CsPbI3 (space group Cmcm) by DFT-PBEsol -> unit cell volume (20 atoms) 885.7 Å³
NiO (space group I4/m) by DFT-PBEsol -> unit cell volume (16 atoms) 165.6 Å³
NbS₂Cl₂ (space group #12) by DFT-r2SCAN -> unit-cell volume 461.2 Å³, number of atoms in the cell 20
ordered MoS₀.₂₅Se₁.₇₅ (space group #6) by rev-vdW-DF2 -> unit cell volume (12 atoms) 242.2 Å³
BiSbTe₃ (space group #11) by r²SCAN+D3(BJ) -> cell volume 339.6 Å³, number of formula units Z 2, volume per atom 33.96 Å³
SnReS₂Se₂ (space group #156) by PBE+D3(BJ) -> cell volume V (6 atoms) 125.3 Å³, volume per atom 20.89 Å³
La₆PtBr₁₀ (space group #2) by r²SCAN+rVV10 -> cell volume 561.5 Å³, number of atoms in the cell 17
Y₃Pd₂Zn (space group #123) by r²SCAN+SOC -> unit cell volume 130.5 Å³, number of atoms in the cell 6